| Crystal | Space group | Theory | Remark | Total spin moment [μB/formula unit] |
|---|---|---|---|---|
| K2NaIF2 | P4/mmm, no. 123 | DFT-r2SCAN | - | 0.00 |
| Sr2RhO4 | I41/acd, no. 142 | DFT-r2SCAN | the magnetic order is undecided | 1.00 |
| TiTa4C5 | I4/mmm, no. 139 | DFT-r2SCAN | - | 0.00 |
| Al2RuVO6 | R32 | r²SCAN+U | - | 0.00 |
| NaSrNiH6 | F-43m | DFT-r2SCAN | - | 0.00 |
| HfNiH3 | Cmcm, no. 63 | DFT-r2SCAN | - | 0.00 |
| V2Hf2O7 | C2/m | DFT-r2SCAN | another spin order may be lower | 4.00 |
| CsAgH2 | R-3c, no. 167 | DFT-r2SCAN | - | 0.00 |
| warwickite Fe2BO4 | Pnma, no. 62 | PBE+U | other calculations of this phase find no net moment | 1.00 |
| ScTcSi | Pnma | DFT-r2SCAN | - | 0.00 |
| LaUO2Cl2 | P4mm | r²SCAN+U | - | 0.00 |
| Cd27Be6Ga2S35 | P1, no. 1 | r²SCANh | - | 0.00 |